rVV10 gives Sn<sub>3</sub>Se<sub>4</sub>Te<sub>2</sub> [P3m1, No. 156] (at 3 GPa) (remark: doubtful: it relaxed to a cell whose proportions differ from the given one's by over 8%) a near-Fermi-level density of states (DOS, window half-width ≈ 0.2 eV) of 0.475 states/eV per atom. PBEsol predicts that Ta2Si [P-3m1] (-2% biaxial strain in the (10-10) plane) has a near-Fermi-level density of states (DOS, window half-width ≈ 0.2 eV) of 0.417 states/eV per atom, a mean Fermi velocity ⟨v<sub>F</sub>⟩ of 5.261 10⁵ m/s, an E<sub>strain</sub> of 5.763 meV per atom and a mean in-plane normal stress in the tension-positive convention of -2.974 GPa. PBEsol predicts that La2Rh4NiPdB2 [I4/mmm] has a near-Fermi-level density of states (DOS, window half-width ≈ 0.2 eV) of 0.159 states/eV per atom. r²SCAN predicts that In<sub>4</sub>Ag<sub>3</sub>LiBa<sub>2</sub> [P-4m2, No. 115] has a near-Fermi-level density of states (DOS, window half-width ≈ 0.2 eV) of 0.692 states/eV per atom. LDA predicts that AgCuZrMg [F-43m, No. 216] (on the lattice of MgZrAuAg) has a near-Fermi-level density of states (DOS, window half-width ≈ 0.2 eV) of 0.499 states/eV per atom and a mean Fermi velocity ⟨v<sub>F</sub>⟩ of 4.542 10⁵ m/s. optB86b-vdW gives Ni<sub>5</sub>V [C2/m, No. 12] (+1.5% uniaxial strain along [001], other dimensions held) a near-Fermi-level density of states (DOS, window half-width ≈ 0.2 eV) of 1.052 states/eV per atom. BEEF-vdW gives the (010) face of Y<sub>6</sub>PSe<sub>3</sub>S<sub>2</sub> [C2/m, No. 12] (17.7 Å film) a near-Fermi-level density of states (DOS, window half-width ≈ 0.2 eV) of 0.496 states/eV per atom. LDA (VWN) predicts that GaZr<sub>3</sub> [Pmmn, No. 59] has a near-Fermi-level density of states (DOS, window half-width ≈ 0.2 eV) of 1.002 states/eV per atom. r²SCAN predicts that Bi<sub>5</sub>InSr<sub>2</sub> [I4/mmm, No. 139] (on the lattice of Ca2InBi5) has a near-Fermi-level density of states (DOS, window half-width ≈ 0.2 eV) of 0.526 states/eV per atom. WC gives Al<sub>4</sub>Ru<sub>5</sub>Ti [P4/mmm, No. 123] a near-Fermi-level density of states (DOS, window half-width ≈ 0.2 eV) of 0.772 states/eV per atom. r²SCAN gives ZnCuLa<sub>4</sub> [P4/mmm, No. 123] a near-Fermi-level density of states (DOS, window half-width ≈ 0.2 eV) of 1.169 states/eV per atom. BEEF-vdW predicts that PdCu4Sb [F-43m] (+2.25% shear strain between [001] and [110]) has a near-Fermi-level density of states (DOS, window half-width ≈ 0.2 eV) of 0.420 states/eV per atom, an E<sub>strain</sub> of 0.736 meV per atom and a τ of 0.751 GPa. r2SCAN+SOC predicts that AgAuY<sub>2</sub> [Fm-3m, No. 225] has a near-Fermi-level density of states (DOS, window half-width ≈ 0.2 eV) of 0.529 states/eV per atom and a mean Fermi velocity ⟨v<sub>F</sub>⟩ of 4.600 10⁵ m/s. HSE06 gives Ag<sub>3</sub>NiBa<sub>2</sub>Si<sub>2</sub> [P3m1, No. 156] a near-Fermi-level density of states (DOS, window half-width ≈ 0.2 eV) of 0.318 states/eV per atom, a Voigt–Reuss–Hill shear modulus of 21.72 GPa, a Hill-averaged Young's modulus of 57.29 GPa, a C<sub>11</sub> of 106.5 GPa, a C<sub>12</sub> of 47.59 GPa and a C<sub>13</sub> of 21.09 GPa. HSEsol predicts that a (11-20)-oriented slab of Sn<sub>2</sub>AgPd (about 10 Å thick) has a near-Fermi-level density of states (DOS, window half-width ≈ 0.2 eV) of 0.349 states/eV per atom. PBEsol predicts that Li2PtIn [F-43m] has a near-Fermi-level density of states (DOS, window half-width ≈ 0.2 eV) of 0.353 states/eV per atom, a mean Fermi velocity ⟨v<sub>F</sub>⟩ of 8.811 10⁵ m/s, a ħω_p (directional average) of 7.094 eV and a direction-averaged ρλ of 9.325 10⁻¹⁶ Ω m². r²SCAN predicts that ZnRu<sub>5</sub>Hf<sub>4</sub> [P4/mmm, No. 123] (at 10 GPa) has a near-Fermi-level density of states (DOS, window half-width ≈ 0.2 eV) of 0.310 states/eV per atom. r2SCAN+rVV10 gives WO<sub>3</sub> [P6/mmm, No. 191] (on the lattice of UO3) a near-Fermi-level density of states (DOS, window half-width ≈ 0.2 eV) of 0.129 states/eV per atom. HSE06 gives CdHg<sub>2</sub>Te<sub>3</sub> [I4/mmm, No. 139] a near-Fermi-level density of states (DOS, window half-width ≈ 0.2 eV) of 0.392 states/eV per atom. PBEsol+SOC gives CuSbS [Pmn2<sub>1</sub>, No. 31] a near-Fermi-level density of states (DOS, window half-width ≈ 0.2 eV) of 0.352 states/eV per atom. SOGGA gives PtS [P6<sub>3</sub>mc, No. 186] (remark: doubtful: it relaxed to a cell whose proportions differ from the given one's by over 8%) a near-Fermi-level density of states (DOS, window half-width ≈ 0.2 eV) of 0.601 states/eV per atom, a mean Fermi velocity ⟨v<sub>F</sub>⟩ of 4.423 10⁵ m/s and an energy difference ΔE with respect to the P42/mmc phase of 420.9 meV per atom. BLYP predicts that the (100) surface of BaPt4Si4 [I4/m] (12.7 Å film) (remark: doubtful) has a near-Fermi-level density of states (DOS, window half-width ≈ 0.2 eV) of 0.348 states/eV per atom. r²SCAN gives Re<sub>4</sub>NbTa<sub>2</sub> [C2/m, No. 12] a near-Fermi-level density of states (DOS, window half-width ≈ 0.2 eV) of 0.564 states/eV per atom, a Voigt–Reuss–Hill shear modulus of 147.4 GPa, a Hill-averaged Young's modulus of 380.0 GPa, a VRH Poisson's ratio of 0.289, a v<sub>L</sub> (polycrystal) of 5.280 km s⁻¹ and an isotropic aggregate V<sub>S</sub> of 2.878 km s⁻¹. PBEsol gives a 2D slab of MnSeTe (two layers, parallel, Se over Te) a near-Fermi-level density of states (DOS, window half-width ≈ 0.2 eV) of 0.561 states/eV per atom, a spin polarization near the Fermi level of 20.88 % and a max. atomic spin moment m<sub>s</sub> of 3.023 Bohr magnetons. LDA gives Cr<sub>3</sub>Ta<sub>4</sub> [I4/mmm, No. 139] (on the lattice of Ta4Mo3) a near-Fermi-level density of states (DOS, window half-width ≈ 0.2 eV) of 1.315 states/eV per atom. PBEsol predicts that AlYSc<sub>2</sub>N<sub>4</sub> [P4mm, No. 99] (on the lattice of Sc2InAlN4) has a near-Fermi-level density of states (DOS, window half-width ≈ 0.2 eV) of 0.023 states/eV per atom. PBEsol predicts that Sn5Pb3Si2 [Cm] (on the lattice of Sn5Ge3Si2) has a near-Fermi-level density of states (DOS, window half-width ≈ 0.2 eV) of 0.095 states/eV per atom. r²SCAN predicts that Zn<sub>3</sub>Au<sub>2</sub>Ni [P4/mmm, No. 123] has a near-Fermi-level density of states (DOS, window half-width ≈ 0.2 eV) of 0.335 states/eV per atom, an intraband plasma energy for polarisation parallel to the c axis of 6.820 eV, a direction-averaged ρλ of 9.018 10⁻¹⁶ Ω m², a product of resistivity and electron mean free path in the ab plane of 8.132 10⁻¹⁶ Ω m² and a product of resistivity and electron mean free path along the c direction of 11.53 10⁻¹⁶ Ω m². r²SCAN predicts that Zn<sub>4</sub>NiSc [P-6m2, No. 187] (on the lattice of YNiZn4) has a near-Fermi-level density of states (DOS, window half-width ≈ 0.2 eV) of 0.542 states/eV per atom, a ħω_p (directional average) of 4.464 eV, an intraband plasma energy for polarisation parallel to the basal plane of 4.020 eV, an intraband plasma energy for polarisation parallel to the c axis of 5.239 eV, a direction-averaged ρλ of 12.48 10⁻¹⁶ Ω m² and a product of resistivity and electron mean free path in the ab plane of 14.26 10⁻¹⁶ Ω m². SCAN predicts that TaAl2Cu [P4/mmm] has a near-Fermi-level density of states (DOS, window half-width ≈ 0.2 eV) of 0.256 states/eV per atom and a mean Fermi velocity ⟨v<sub>F</sub>⟩ of 6.676 10⁵ m/s. mBEEF predicts that LaPd2Sb [Fm-3m] has a near-Fermi-level density of states (DOS, window half-width ≈ 0.2 eV) of 0.344 states/eV per atom and a mean Fermi velocity ⟨v<sub>F</sub>⟩ of 5.629 10⁵ m/s. LDA predicts that Sn<sub>2</sub>ZrSe<sub>6</sub> [C2/m, No. 12] (on the lattice of ZrSn2S6) has a near-Fermi-level density of states (DOS, window half-width ≈ 0.2 eV) of 0.193 states/eV per atom.